Q: What does MS1 give for the Bi_Hf^0 defect in Hf6PtBi in Pm-3 (32-site supercell)?
A: The density of states within about 0.4 eV of the Fermi energy is 0.821 states/eV per atom.

Q: What does r2SCAN give for Ag2CdGeO4 in I-4?
A: The reflectivity for light of wavelength 450 nm is 18 %, the reflectivity for light of wavelength 550 nm is 17 %, the reflectivity for light of wavelength 633 nm is 17 % and the reflectivity for light of wavelength 650 nm is 17 %.

Q: What does r2SCAN give for Ni3Ga on GaN(10-10)?
A: The interfacial energy is 1.75 J m⁻².

Q: What does r²SCAN with HSE06 band edges give for Al on Si's site in orthorhombic Sr2Si in Pnma?
A: The number of unpaired electrons per defect of charge +1 is 2, the number of unpaired electrons per defect of charge 0 is 1 and the number of unpaired electrons per defect of charge -1 is 0.00.